Calculated properties

Compound & Symmetry & Method & Result \\
\hline
Mn15AlO24 & R-3, rhombohedral & r2SCAN+U & unit cell volume (hexagonal axes, Z = 3) 1256 Å³; volume per atom 10.47 Å³ \\
Ta3NbNi2Si4 & Cm, monoclinic & BEEF-vdW & unit cell volume (20 atoms) 284.9 Å³ \\
PbTeO3 & R3m, rhombohedral & HSE06 & unit cell volume (hexagonal axes, 15 atoms) 308.6 Å³ \\
Sr3BiCoO6 & R-3c, rhombohedral & PBE+U & unit cell volume (hexagonal axes, Z = 6) 958.3 Å³; volume per atom 14.52 Å³ \\
CsCl-type UAs & - & r2SCAN & unit cell volume 44.38 Å³; number of formula units Z 1; volume per atom 22.19 Å³ \\
MoSnPt2Se8 & P2/m & rVV10 & unit cell volume (Z = 1) 279.3 Å³ \\
Nb4C2N & I4/mmm & r2SCAN & unit cell volume 173.5 Å³; number of formula units Z 2 \\
Ge2BiSbTe5 & R3m, rhombohedral & rev-vdW-DF2 & unit cell volume (hexagonal axes, 27 atoms) 845.2 Å³ \\
Sc4SSeTe4 & Cm, monoclinic & r2SCAN+D3(BJ) & unit cell volume (20 atoms) 549.9 Å³ \\
BaSr2CdTe4 & P2/m & PBEsol & unit cell volume (Z = 1) 284.5 Å³ \\
NaZrRhSn & F-43m, cubic & SG4 & unit cell volume (Z = 4) 283.9 Å³ \\
hcp Ni & P63/mmc, hexagonal & PBEsol & unit cell volume (2 atoms) 20.81 Å³; volume per atom 10.41 Å³ \\
FeRu5Sn6 & C2/m, monoclinic & r2SCAN & unit cell volume (Z = 2) 468.0 Å³; volume per atom 19.50 Å³ \\
rock-salt CdTe & Fm-3m & r2SCAN & unit cell volume (Z = 4) 224.8 Å³; volume per atom 28.10 Å³ \\
CrNbO4 & P-1, triclinic & HSEsol & unit cell volume 187.0 Å³; number of atoms in the cell 18 \\
Fe2CoPb & Cmcm, orthorhombic & r2SCAN & unit cell volume (16 atoms) 244.8 Å³ \\